DFT results

Crystal  Space group  Case  Theory  Remark  Result
monoclinic KSeO2F  P21/m, monoclinic  p-type transport  r2SCAN with spin–orbit coupling  -  maximum PF/τ at 300 K 12 ×10¹⁰ W/(m K² s); maximum PF/τ at 600 K 22 ×10¹⁰ W/(m K² s); maximum PF/τ at 900 K 26 ×10¹⁰ W/(m K² s)
orthorhombic Mg2PO4Cl  Pna21, orthorhombic  p-type transport  r2SCAN with spin–orbit coupling  The holes are so heavy that they may hop rather than move in bands, which the calculation assumes  maximum PF/τ at 300 K 4.6 ×10¹⁰ W/(m K² s); maximum PF/τ at 600 K 5.2 ×10¹⁰ W/(m K² s); maximum PF/τ at 900 K 5.2 ×10¹⁰ W/(m K² s)
PtGeS3  C2/m  electrons  HSE06 with spin–orbit coupling  -  maximum PF/τ at 600 K 23 ×10¹⁰ W/(m K² s)
CuCoPtS4  Imma  electrons  r2SCAN with spin–orbit coupling  The undoped crystal's own electrons and holes change the coefficient by 10 μV/K or more up to 10¹⁸ per cm³ at 600 K and up to 10¹⁹ at 900 K, and the second set's often at heavier doping and lower temperature too. Those values hang on the gap, and on giving electrons and holes the same relaxation time. r2SCAN usually makes a gap too narrow. HSE06 gives these bands a gap of 1.16 eV  maximum PF/τ at 300 K 26 ×10¹⁰ W/(m K² s); maximum PF/τ at 600 K 74 ×10¹⁰ W/(m K² s); maximum PF/τ at 900 K 110 ×10¹⁰ W/(m K² s)
orthorhombic V4Bi3YO16  C222, orthorhombic  p-type transport  HSE06 with spin–orbit coupling  -  maximum PF/τ at 300 K 13 ×10¹⁰ W/(m K² s); maximum PF/τ at 600 K 21 ×10¹⁰ W/(m K² s); maximum PF/τ at 900 K 26 ×10¹⁰ W/(m K² s)
rhombohedral SnIn2ZnO6  R3, rhombohedral  negative charge carriers (e⁻)  HSE06 with spin–orbit coupling  -  maximum PF/τ at 300 K 1.9 ×10¹⁰ W/(m K² s); maximum PF/τ at 600 K 5.4 ×10¹⁰ W/(m K² s); maximum PF/τ at 900 K 9.7 ×10¹⁰ W/(m K² s)
tetragonal Ca4Sb2S  I-42d, tetragonal  negative charge carriers (e⁻)  HSE06 with spin–orbit coupling  -  maximum power factor divided by relaxation time at 300 K with a Seebeck coefficient magnitude of at least 100 μV/K 10 ×10¹⁰ W/(m K² s)
monoclinic ZnCa5O6  C2/m, monoclinic  p-type transport  r2SCAN with spin–orbit coupling  -  maximum PF/τ at 300 K 30 ×10¹⁰ W/(m K² s); maximum PF/τ at 600 K 34 ×10¹⁰ W/(m K² s); maximum PF/τ at 900 K 36 ×10¹⁰ W/(m K² s)
defect chalcopyrite HgGa2Se4  I-4  holes  r2SCAN with spin–orbit coupling  -  maximum power factor divided by relaxation time at 300 K with a Seebeck coefficient magnitude of at least 100 μV/K 8.6 ×10¹⁰ W/(m K² s)